Simulation summary

| Compound | Symmetry | Method | Remark | Ratio of the largest to the smallest principal lattice thermal conductivity at room temperature in r2SCAN with a Hubbard U correction | Lowest directional κ_L at room temperature (r²SCAN+U) [W/(m·K)] | Orientation-averaged phonon thermal conductivity at room temperature from r²SCAN+U Boltzmann transport calculations [W/(m·K)] | measured |
|---|---|---|---|---|---|---|---|
| rutile manganese difluoride | - | Boltzmann equation in r²SCAN+U | without scattering by spins | 1.44 | 6.33 | 7.26 | thermal conductivity = 7.7 W/(m K) (single crystal, along a, 300 K) |
| monoclinic MnO6Pr2Zr | P21/c, #14 | Boltzmann equation in r²SCAN+U | without scattering by spins | 1.23 | 2.84 | 3.07 | - |